DFT (r2SCAN) gives the Ba-Sr-Mg compound BaSr6Mg2 in C2/m a barium electric field gradient (Vzz) of -5.43 ×10²¹ V/m², an EFG asymmetry parameter η at the Ba site of 0.09, an unsigned quadrupole coupling constant (QCC) of Ba of 31.0 MHz, a highest NQR transition frequency for Ba of 15.5 MHz, a magnesium electric field gradient (Vzz) of 0.14 ×10²¹ V/m² and an EFG asymmetry parameter η at the Mg site of 0.39.
r2SCAN+rVV10 predicts that BaSrCuAl in R3m has a barium electric field gradient (Vzz) of -6.21 ×10²¹ V/m², an EFG asymmetry parameter η at the Ba site of 0.00, an unsigned quadrupole coupling constant (QCC) of Ba of 35.4 MHz, a highest NQR transition frequency for Ba of 17.7 MHz, a copper electric field gradient (Vzz) of 4.36 ×10²¹ V/m² and an EFG asymmetry parameter η at the Cu site of 0.00.
DFT (r2SCAN) predicts that HfZrTiAg in P4mm has a silver electric field gradient (Vzz) of -4.53 ×10²¹ V/m² and an EFG asymmetry parameter η at the Ag site of 0.00.
DFT (r2SCAN) predicts that Zr4InGe7 in I-4m2 has an indium electric field gradient (Vzz) of -7.08 ×10²¹ V/m², an EFG asymmetry parameter η at the In site of 0.00, an unsigned quadrupole coupling constant (QCC) of In of 132 MHz and a highest NQR transition frequency for In of 22.0 MHz.